1. C13H15N3O2 (space group P-1): r2SCAN+rVV10 gap slope with pressure -59.6 meV/GPa, calculated gap slope with log volume 0.79 eV, calculated least direct gap slope with log volume 0.61 eV, hydrostatic bulk modulus 13.2 GPa
2. TlCu2IBr2 (space group P21/m): r2SCAN+rVV10 gap slope with pressure -21.8 meV/GPa, calculated gap slope with log volume 0.45 eV, calculated least direct gap slope with log volume -0.02 eV, hydrostatic bulk modulus 20.8 GPa
3. C16H19OP (space group Pc): r2SCAN+rVV10 gap slope with pressure -72.0 meV/GPa, calculated gap slope with log volume 0.90 eV, calculated least direct gap slope with log volume 0.69 eV, hydrostatic bulk modulus 12.4 GPa
4. Zn2BeO3 (space group Imm2): r²SCAN gap slope with pressure 14.7 meV/GPa, calculated gap slope with log volume -2.44 eV, calculated least direct gap slope with log volume -2.44 eV, hydrostatic bulk modulus 166 GPa
5. Na3LaY2Se6 (space group C2/m): r2SCAN+rVV10 gap slope with pressure -48.7 meV/GPa, calculated gap slope with log volume 1.99 eV, calculated least direct gap slope with log volume 1.97 eV, hydrostatic bulk modulus 40.7 GPa
6. AgCuGaF6 (space group C2/c): r²SCAN gap slope with pressure -72.3 meV/GPa, calculated gap slope with log volume 3.25 eV, calculated least direct gap slope with log volume 3.19 eV, log moment slope with log volume 0.23, hydrostatic bulk modulus 45.0 GPa
7. NiMoF6 (space group R-3): r2SCAN+U gap slope with pressure -10.0 meV/GPa, calculated gap slope with log volume 0.27 eV, calculated least direct gap slope with log volume 0.07 eV, log moment slope with log volume 0.03, hydrostatic bulk modulus 26.5 GPa
8. SrAg2Te2 (space group P-3m1): r2SCAN+rVV10 gap slope with pressure 46.9 meV/GPa, calculated gap slope with log volume -2.17 eV, calculated least direct gap slope with log volume -2.17 eV, hydrostatic bulk modulus 46.3 GPa
9. ordered Cs2K0.5Li0.5FeF6 (space group R-3m): r2SCAN+U gap slope with pressure -7.6 meV/GPa, calculated gap slope with log volume 0.27 eV, calculated least direct gap slope with log volume 0.27 eV, log moment slope with log volume 0.00, hydrostatic bulk modulus 34.8 GPa
10. BaCaZnSe3 (space group Cmcm): r2SCAN+rVV10 gap slope with pressure -57.9 meV/GPa, calculated gap slope with log volume 2.25 eV, calculated least direct gap slope with log volume 1.10 eV, hydrostatic bulk modulus 38.9 GPa
11. Y4TiSi2O9F6 (space group Cmcm): r²SCAN gap slope with pressure 11.2 meV/GPa, calculated gap slope with log volume -1.55 eV, calculated least direct gap slope with log volume -1.55 eV, hydrostatic bulk modulus 137 GPa
12. garnet-type Na1.5Li1.5FeF6: r2SCAN+U gap slope with pressure -0.2 meV/GPa, calculated gap slope with log volume 0.01 eV, calculated least direct gap slope with log volume 0.01 eV, log moment slope with log volume 0.00, hydrostatic bulk modulus 48.2 GPa
13. celestine (SrSO4): r²SCAN gap slope with pressure 92.5 meV/GPa, calculated gap slope with log volume -6.23 eV, calculated least direct gap slope with log volume -5.95 eV, hydrostatic bulk modulus 67.4 GPa [observed: bulk modulus 82 GPa]
14. FeScF6 (space group R-3): r2SCAN+U gap slope with pressure -90.6 meV/GPa, calculated gap slope with log volume 1.07 eV, calculated least direct gap slope with log volume 1.07 eV, log moment slope with log volume 0.00, hydrostatic bulk modulus 11.8 GPa
15. Cr3W(PO4)6 (space group P1): r2SCAN+U gap slope with pressure 29.7 meV/GPa, calculated gap slope with log volume -1.83 eV, calculated least direct gap slope with log volume -1.83 eV, log moment slope with log volume 0.61, hydrostatic bulk modulus 61.6 GPa
16. Sr3Ga3N5 (space group P-1): r²SCAN gap slope with pressure 48.2 meV/GPa, calculated gap slope with log volume -4.90 eV, calculated least direct gap slope with log volume -4.90 eV, hydrostatic bulk modulus 102 GPa
17. ordered ZnSn0.5Ge0.5P2 (space group I-4): r²SCAN gap slope with pressure 25.0 meV/GPa, calculated gap slope with log volume -1.97 eV, hydrostatic bulk modulus 78.6 GPa
18. SrCaMgSbP (space group Cmc21): r2SCAN+rVV10 gap slope with pressure -29.7 meV/GPa, calculated gap slope with log volume 1.28 eV, calculated least direct gap slope with log volume 0.92 eV, hydrostatic bulk modulus 43.2 GPa
19. MgZrN2 (space group Pnma): r²SCAN gap slope with pressure -7.3 meV/GPa, calculated gap slope with log volume 1.15 eV, calculated least direct gap slope with log volume 0.71 eV, hydrostatic bulk modulus 159 GPa
20. C8H8OS2 (space group P21): r2SCAN+rVV10 gap slope with pressure -121 meV/GPa, calculated gap slope with log volume 1.54 eV, calculated least direct gap slope with log volume 0.70 eV, hydrostatic bulk modulus 12.7 GPa
21. Ba4As2O (space group Cmce): r2SCAN+rVV10 gap slope with pressure -46.0 meV/GPa, calculated gap slope with log volume 1.96 eV, calculated least direct gap slope with log volume 1.96 eV, hydrostatic bulk modulus 42.7 GPa
22. CaB5O7F3 (space group Cmc21): r²SCAN gap slope with pressure 106 meV/GPa, calculated gap slope with log volume -4.87 eV, calculated least direct gap slope with log volume -4.87 eV, hydrostatic bulk modulus 45.9 GPa
23. Fr2LiIr(CN)6 (space group Fm-3m): r²SCAN gap slope with pressure 63.7 meV/GPa, calculated gap slope with log volume -1.77 eV, hydrostatic bulk modulus 27.9 GPa
24. Ba2HgS3 (space group Pnma): r2SCAN+rVV10 gap slope with pressure 48.4 meV/GPa, calculated gap slope with log volume -2.26 eV, calculated least direct gap slope with log volume -2.26 eV, hydrostatic bulk modulus 46.8 GPa